crystal  space group  theory  result
ZrP2O6F2  P-3m1, No. 164  SevenNet-0+D3(BJ) (machine-learned potential)  unit cell volume (11 atoms) 150.3 Å³
Al4Ag5Ni3Ti4  P-43m, No. 215  r2SCAN  unit cell volume 239.1 Å³; number of formula units Z 1; volume per atom 14.94 Å³
Ta4GaInC2  P-6m2  PET-OMat-S (machine-learned potential)  unit cell volume 121.0 Å³; number of atoms in the cell 8
SnZnAg2Te3S  Cm, No. 8  HSEsol  unit cell volume 458.2 Å³; number of formula units Z 2
VTi2ZrO8  Cm, No. 8  r2SCAN  unit cell volume (Z = 2) 301.9 Å³
Ir3Mo  Pm-3m, No. 221  PBE  unit cell volume 58.72 Å³; number of atoms in the cell 4
Co5Fe  P-62m, No. 189  EAM (force field)  unit cell volume (Z = 1) 66.99 Å³; volume per atom 11.17 Å³
Np2Ni3Si5  Ibam  r2SCAN  unit cell volume (Z = 4) 608.0 Å³
cubic cesium lead chloride  Pm-3m, No. 221  MACE-MPA-0 (machine-learned potential)  unit cell volume 190.3 Å³; number of atoms in the cell 5
Ga2Au2HfBa  Amm2, No. 38  r2SCAN  unit cell volume (12 atoms) 273.8 Å³
PdCa2  I4/mcm, No. 140  PET-OMat-S (machine-learned potential)  unit cell volume (Z = 4) 331.9 Å³; volume per atom 27.66 Å³
B1 silver bromide  -  revPBE+D3(BJ)  unit cell volume 185.1 Å³; number of formula units Z 4; volume per atom 23.14 Å³
Sn4PtNiFe2Nb4  I-4, No. 82  vdW-DF3-opt2  unit cell volume (24 atoms) 435.0 Å³
Sn2CuGeO4  Cm, No. 8  rev-vdW-DF2  unit cell volume 239.6 Å³; number of formula units Z 2
CdCl2-type nickel chloride  -  rev-vdW-DF2  unit cell volume (hexagonal axes) 174.7 Å³; number of atoms in the cell 9
Cr2NaK3O8  P-3m1, No. 164  SevenNet-0 (machine-learned potential)  unit cell volume (14 atoms) 235.3 Å³
W2S3  P21/m  SOGGA11  unit cell volume 161.7 Å³; number of formula units Z 2
tin carbide  P63mc, No. 186  PBEsol  unit cell volume 254.9 Å³; number of atoms in the cell 16; volume per atom 15.93 Å³
B2PSb  R3m, No. 160  r2SCAN  unit cell volume (hexagonal axes, 24 atoms) 356.7 Å³
HfSc2ZnO6  R-3, No. 148  TM  unit cell volume (hexagonal axes, 30 atoms) 365.1 Å³
ReB2-type ruthenium diboride  -  r2SCAN-L  unit cell volume 53.71 Å³; number of formula units Z 2
Rh4Ir2In2BC  I4/mmm  PBEsol  unit cell volume 273.6 Å³; number of formula units Z 2; volume per atom 13.68 Å³
In3AlN4  P-43m, No. 215  PBEsol  unit cell volume 112.6 Å³; number of formula units Z 1
CaBaSi  Pnma, No. 62  PBE  unit cell volume 397.0 Å³; number of formula units Z 4
BaPbZr2O6  Pmm2  MACE-MPA-0+D3(BJ) (machine-learned potential)  unit cell volume (10 atoms) 150.7 Å³; volume per atom 15.07 Å³
hcp hafnium  -  PBE  unit cell volume 44.89 Å³; number of atoms in the cell 2
zinc selenide  Cmc21, No. 36  PBE0  unit cell volume (Z = 4) 184.9 Å³
KBeB3O6  C2221  r2SCAN  unit cell volume (Z = 4) 513.5 Å³
TiZrRuN3  P3m1, No. 156  SevenNet-0 (machine-learned potential)  unit cell volume 65.25 Å³; number of atoms in the cell 6
Ni(VO)2(PO4)2·4H2O  I4/m, No. 87  r2SCAN+U  unit cell volume (54 atoms) 517.9 Å³; volume per atom 9.590 Å³
wurtzite indium nitride  P63mc, No. 186  PET-OMat-S (machine-learned potential)  unit cell volume (4 atoms) 64.35 Å³; volume per atom 16.09 Å³
V3NbPt4  I4/mmm, No. 139  r2SCAN+rVV10  unit cell volume (16 atoms) 231.1 Å³